{"formula": "orthorhombic dimolybdenum carbide", "lab value": "superconducting temperature 4 K (orthorhombic)", "xc": "isotropic Eliashberg theory in r2SCAN", "superconducting critical temperature Tc (isotropic Migdal–Eliashberg, r2SCAN) [K]": 6.8}
{"formula": "Nb(110) contact to monolayer MoSSe (S side down)", "xc": "r2SCAN+rVV10 with HSE06 band edges", "remark": "this method failed a lab check: a barrier's change between two contacts, against spectra", "φBn [eV]": 0.643, "φBp [eV]": 1.305}
{"formula": "Mg2PdO4", "sg": "Cmmm, #65", "case": "at 600 kelvin", "xc": "DFT-r2SCAN", "median group velocity of heat-carrying phonons along the direction of highest thermal conductivity [km s⁻¹]": 3.8, "median lifetime of the phonons responsible for heat conduction along the easiest heat-flow direction [ps]": 3.0}
{"formula": "K2NbBr4Cl2", "sg": "C2/m", "xc": "r2SCAN+rVV10", "formation energy per atom [eV/atom]": -1.66}
{"formula": "Nd3MnAlS7", "sg": "P63, #173", "xc": "r2SCAN and HSE06", "remark": "signs depend on the cell's orientation", "e14 component of the piezoelectric stress tensor [C/m²]": -0.04, "e15 component of the piezoelectric stress tensor [C/m²]": 0.06, "e31 component of the piezoelectric stress tensor [C/m²]": 0.07, "e33 component of the piezoelectric stress tensor [C/m²]": -1.60}
{"formula": "La2Si3O9", "sg": "C2/m", "xc": "DFT-r2SCAN", "shortest Si–O distance [angstrom]": 1.59, "shortest La–O distance [angstrom]": 2.38}
{"formula": "Y2MnC2", "sg": "C2/m, #12", "xc": "DFT-r2SCAN", "average net Bader charge per Y atom [e]": 1.69, "average net Bader charge per Mn atom [e]": 0.42, "average net Bader charge per C atom [e]": -1.91}
{"formula": "Zr2AtBr5", "sg": "Amm2, #38", "xc": "r2SCAN + SOC", "SOC-corrected r2SCAN band gap [eV]": 0.25}
{"formula": "γ-Zn3(PO4)2", "sg": "P21/c", "xc": "DFT-r2SCAN", "stiffness matrix element C11 [GPa]": 196, "stiffness matrix element C12 [GPa]": 85.8, "stiffness matrix element C13 [GPa]": 64.5, "stiffness matrix element C22 [GPa]": 109, "stiffness matrix element C23 [GPa]": 54.4, "stiffness matrix element C33 [GPa]": 97.0}
{"formula": "Sc3NiAl3Sn2", "sg": "P-62m, #189", "xc": "DFT-r2SCAN", "shear modulus G [GPa]": 53.2, "Young's modulus E [GPa]": 133, "Poisson's ratio": 0.25, "density ρ [g/cm3]": 4.96, "modulus of hydrostatic compression [GPa]": 88.4, "universal anisotropy index (5G_V/GR + KV/KR − 6)": 0.50}
{"formula": "TiNi2Rh", "sg": "P4/mmm", "xc": "DFT-r2SCAN", "interband imaginary permittivity ε″ at 0.5 eV": 19, "interband imaginary permittivity ε″ at 0.75 eV": 24, "interband imaginary permittivity ε″ at 1 eV": 28, "interband imaginary permittivity ε″ at 1.25 eV": 33, "interband imaginary permittivity ε″ at 1.5 eV": 34, "interband imaginary permittivity ε″ at 2 eV": 56}
{"formula": "indium phosphide", "sg": "P42/mnm, #136", "lab value": "InP (F-43m): electron mass 0.077 m_e (conductivity)", "xc": "r2SCAN+rVV10", "electron effective mass m* [m_e]": 0.10}
{"formula": "PdNF", "sg": "P-1, #2", "xc": "r2SCAN+rVV10", "colour parameter L*": 53, "CIE a*": 7, "CIE 1976 b* coordinate": -9, "C*": 12}
{"formula": "silicon diselenide", "sg": "P21/c, #14", "case": "at 600 kelvin", "xc": "r2SCAN+rVV10", "lattice thermal conductivity along the a axis within a single 100 nm grain [W/mK]": 0.42, "intragrain lattice thermal conductivity along b for a grain size of 100 nm [W/mK]": 1.2, "c-axis κph within one 100 nm crystallite [W/mK]": 1.7}
{"formula": "Rb2CrU3O12", "sg": "R-3m, #166", "xc": "r2SCAN+U", "shortest Cr–O distance [angstrom]": 1.90, "shortest U–O distance [angstrom]": 1.98, "shortest Rb–O distance [angstrom]": 3.30}
{"formula": "HgBeF4", "sg": "Pmn21, #31", "xc": "DFT-r2SCAN", "net magnetization [Bohr magnetons per atom]": 0.00}
{"formula": "SrCa2WO6", "sg": "R3, #146", "case": "at 600 kelvin", "xc": "DFT-r2SCAN", "median heat-carrier MFP [nm]": 17, "median heat-carrier speed [km s⁻¹]": 2.9, "median phonon scattering time for heat-carrying modes [ps]": 4.5}
{"formula": "Bi2Ti4O11(100) with a Pd4Se(001) overlayer", "xc": "r2SCAN+rVV10", "shortest film–substrate distance [angstrom]": 2.10, "interface dipole [eV]": 0.570}
{"formula": "Mg3Cr3O8", "sg": "R-3m, #166", "xc": "r2SCAN+U", "electron occupation of the 3d subshell per chromium atom": 4.0, "centre of gravity of the occupied Cr 3d states with respect to the Fermi energy [eV]": -2.63, "electron occupation of the 2p subshell per oxygen atom": 5.2, "centre of gravity of the occupied O 2p states with respect to the Fermi energy [eV]": -3.49}
{"formula": "ZnInAsTe", "sg": "R3m, #160", "xc": "r2SCAN+rVV10", "slope of Eg versus pressure [meV/GPa]": 81.0, "computed band gap volume deformation potential [eV]": -4.51, "computed volume deformation potential of the minimum direct band gap [eV]": -4.51, "modulus of hydrostatic compression [GPa]": 55.7}
{"formula": "SrIr2O6", "sg": "P-31m, #162", "case": "(0001) surface plane, top layer half a layer of Sr, then 3 O, from the bulk band edges", "xc": "DFT-HSE06", "surface electron affinity [eV]": 2.47}
{"formula": "Tm2O2S(0001)/SnO2(100) heterojunction", "xc": "r2SCAN+rVV10 with HSE06 band edges", "remark": "4f levels left out", "barrier height for holes going from Tm2O2S to SnO2 [eV]": 1.29, "barrier height for electrons going from SnO2 to Tm2O2S [eV]": 2.57}
{"formula": "GaPSe2S2", "sg": "P1, #1", "xc": "r2SCAN+rVV10", "stiffness matrix element C24 [GPa]": -4.5, "stiffness matrix element C25 [GPa]": -0.7, "stiffness matrix element C26 [GPa]": 1.8, "stiffness matrix element C34 [GPa]": -0.6, "stiffness matrix element C35 [GPa]": -4.1, "stiffness matrix element C36 [GPa]": -0.2}
{"formula": "RbAuThSe3", "sg": "Cmcm, #63", "xc": "r2SCAN + SOC", "VB spin splitting [meV]": 0.00, "coefficient α of the SOC-induced valence-band spin splitting [eV Å]": 0.00, "SOC-induced conduction-band spin splitting [meV]": 0.00, "spin-splitting coefficient αCB [eV Å]": 0.00}
{"formula": "BaCa3Au2O4Cl2", "sg": "Pm", "xc": "TM", "mean atomic volume [Å³/atom]": 20.3}
{"formula": "Y2Ir2Al3", "sg": "C2/m, #12", "xc": "DFT-r2SCAN", "stiffness matrix element C44 [GPa]": 95.6, "stiffness matrix element C55 [GPa]": 69.5, "stiffness matrix element C66 [GPa]": 41.1, "stiffness matrix element C15 [GPa]": 0.8, "stiffness matrix element C25 [GPa]": -3.4, "stiffness matrix element C35 [GPa]": 33.1}
{"formula": "VIrSe4", "sg": "C2/m", "xc": "PBEsol+DMFT", "computed energy band gap [eV]": 0.00}
{"formula": "LaMgSi", "sg": "P4/nmm, #129", "xc": "DFT-r2SCAN", "colour parameter L*": 77, "CIE a*": 2, "CIE 1976 b* coordinate": -2, "C*": 3}
{"formula": "Hf2CuIn", "sg": "P4/mmm, #123", "xc": "DFT-r2SCAN", "shortest Hf–Cu distance [angstrom]": 2.80, "distance between nearest indium atoms [angstrom]": 3.09}
{"formula": "C10H10ClNO", "sg": "P21, #4", "xc": "r2SCAN+rVV10", "ratio of bulk to shear moduli (K/G)": 3.87, "longitudinal wave velocity [km s⁻¹]": 3.55, "S-wave velocity VS [km s⁻¹]": 1.56, "Debye velocity [km s⁻¹]": 1.76, "Debye characteristic temperature [K]": 246, "minimum lattice thermal conductivity [W/mK]": 0.82}
{"formula": "ordered Hf0.5Zr2.5N2", "sg": "C2/m, #12", "xc": "DFT-r2SCAN", "stiffness matrix element C44 [GPa]": 70.5, "stiffness matrix element C55 [GPa]": 88.1, "stiffness matrix element C66 [GPa]": 124, "stiffness matrix element C15 [GPa]": -26.5, "stiffness matrix element C25 [GPa]": 20.3, "stiffness matrix element C35 [GPa]": 22.4}
{"formula": "Li3B4O6N", "sg": "Cc, #9", "xc": "DFT-r2SCAN", "K0 [GPa]": 200}